When Ru2Rh2Pt [P-3m1] is calculated with r2SCAN, the DOS at E$_F$ with SOC is 0.98 per eV per atom and the E$_{coh}$ with spin-orbit coupling is 5.60 eV per atom.
We ran r2SCAN on Sr2Pd2Au15 [R-3m] and found that its DOS at E$_F$ with SOC is 0.30 per eV per atom.
We ran r²SCAN+rVV10 on Na$_3$MnPu$_2$Se$_6$ [C2/m] and found that its DOS at E$_F$ with SOC is 0.42 per eV per atom.
When Sr2AgHfS5 [Cmc21] is calculated with r2SCAN, the DOS at E$_F$ with SOC is 0.31 per eV per atom.
We ran r2SCAN on Hf$_2$AuC [R$\bar{3}$m] and found that its DOS at E$_F$ with SOC is 0.44 per eV per atom.
When Sb2AsP [Pm] is calculated with r²SCAN+rVV10, the DOS at E$_F$ with SOC is 0.09 per eV per atom.
We ran r2SCAN on Ti2Mn2Sn [Cmmm] and found that its DOS at E$_F$ with SOC is 0.75 per eV per atom.
When Hf3Zr2Ge4 [P21/c] is calculated with r2SCAN, the DOS at E$_F$ with SOC is 0.55 per eV per atom.
When HfTa5C5 [C2/m] is calculated with r2SCAN, the DOS at E$_F$ with SOC is 0.27 per eV per atom and the E$_{coh}$ with spin-orbit coupling is 8.19 eV per atom.
We ran r2SCAN on HfFeIr$_4$Zn$_2$ [P4/mmm] and found that its DOS at E$_F$ with SOC is 0.20 per eV per atom and its E$_{coh}$ with spin-orbit coupling is 5.40 eV per atom.
We ran r2SCAN on Fe4PdPt5 [P4/mmm] and found that its DOS at E$_F$ with SOC is 0.65 per eV per atom.
We ran r2SCAN on La2NiAuZn [P21/m] and found that its DOS at E$_F$ with SOC is 0.84 per eV per atom.
When TlAc$_3$Se$_2$ [Immm] is calculated with r²SCAN+rVV10, the DOS at E$_F$ with SOC is 0.28 per eV per atom.
When Ru$_2$Rh$_4$Pt$_3$ [C2/m] is calculated with r2SCAN, the DOS at E$_F$ with SOC is 1.01 per eV per atom and the E$_{coh}$ with spin-orbit coupling is 5.44 eV per atom.
We ran r2SCAN on CaGaTeO$_5$ [C2/c] and found that its DOS at E$_F$ with SOC is 0.11 per eV per atom.
We ran r²SCAN+U on NaTl$_2$CuF$_8$ [P$\bar{1}$] and found that its DOS at E$_F$ with SOC is 0.11 per eV per atom.
We ran r2SCAN on LaPt$_2$Sb$_2$ [P4/nmm] and found that its DOS at E$_F$ with SOC is 0.32 per eV per atom.
We ran r2SCAN on Sc$_8$Ga$_2$Sn [C2/m] and found that its DOS at E$_F$ with SOC is 0.86 per eV per atom.
When Pt$_2$AlCrO$_8$ [Immm] is calculated with r2SCAN, the DOS at E$_F$ with SOC is 0.31 per eV per atom and the E$_{coh}$ with spin-orbit coupling is 4.90 eV per atom.
When Sr$_4$Zn$_3$Sb$_8$ [I$\bar{4}$2m] is calculated with r²SCAN+rVV10, the DOS at E$_F$ with SOC is 0.47 per eV per atom.
When C15b HfNi$_5$ is calculated with r2SCAN, the DOS at E$_F$ with SOC is 0.74 per eV per atom and the E$_{coh}$ with spin-orbit coupling is 5.12 eV per atom.
We ran r2SCAN on HfAs2 [P4/nmm] and found that its DOS at E$_F$ with SOC is 0.35 per eV per atom.
When TiTaPt$_6$ [P4/mmm] is calculated with r2SCAN, the DOS at E$_F$ with SOC is 0.77 per eV per atom and the E$_{coh}$ with spin-orbit coupling is 6.13 eV per atom.
When Au$_5$GaSb [P4/mmm] is calculated with r2SCAN, the DOS at E$_F$ with SOC is 0.31 per eV per atom.
When Ti$_4$Ta$_2$NbMo$_2$ [P$\bar{1}$] is calculated with r2SCAN, the DOS at E$_F$ with SOC is 1.14 per eV per atom.
We ran r2SCAN on Ba$_2$PtGaO$_6$ [R$\bar{3}$m] and found that its DOS at E$_F$ with SOC is 0.34 per eV per atom.
When FeAuTe$_4$ [C2/m] is calculated with r²SCAN+rVV10, the DOS at E$_F$ with SOC is 0.52 per eV per atom.
We ran r2SCAN on Hf$_4$CuInN$_2$ [P$\bar{6}$m2] and found that its DOS at E$_F$ with SOC is 0.44 per eV per atom.
When Y$_2$Pt$_3$Si [R$\bar{3}$m] is calculated with r2SCAN, the DOS at E$_F$ with SOC is 0.35 per eV per atom and the E$_{coh}$ with spin-orbit coupling is 5.89 eV per atom.
We ran r2SCAN on PtIn$_4$ [P4/mmm] and found that its DOS at E$_F$ with SOC is 0.43 per eV per atom.
We ran r2SCAN on Nb3W2Mo4 [P-3m1] and found that its DOS at E$_F$ with SOC is 0.45 per eV per atom.
We ran r2SCAN on Hf$_3$TaMn$_8$ [P1] and found that its DOS at E$_F$ with SOC is 0.71 per eV per atom and its E$_{coh}$ with spin-orbit coupling is 4.43 eV per atom.